Simulation summary

| Formula | Space group | Theory | Result |
|---|---|---|---|
| Zn8SeTe7 | P-4m2 | r²SCAN+D3(BJ)-ATM | volume of the unit cell 438.6 Å³; number of formula units Z 1 |
| In₂AlSb₃ | I-4m2, No. 119 | r2SCAN | volume of the unit cell (12 atoms) 398.2 Å³; volume per atom 33.19 Å³ |
| Ac2Cu3 | Cmcm | r2SCAN | volume of the unit cell 497.8 Å³; number of atoms in the cell 20 |
| NbN | Pm-3m | r2SCAN | volume of the unit cell (6 atoms) 76.39 Å³ |
| Sr2Cu2InSi | P4mm | PET-OMat-S (machine-learned potential) | volume of the unit cell 146.2 Å³; number of atoms in the cell 6 |
| Ra₆Hf₅TiO₁₈ | C2/m, No. 12 | r2SCAN | volume of the unit cell 882.6 Å³; number of atoms in the cell 60 |
| Li₂In₃Sn₃ | R-3m, No. 166 | r2SCAN | volume of the unit cell (hexagonal axes, 48 atoms) 1327 Å³ |
| La₂Sb₄O₈BrCl | I4/mmm, No. 139 | r2SCAN | volume of the unit cell 543.9 Å³; number of atoms in the cell 32 |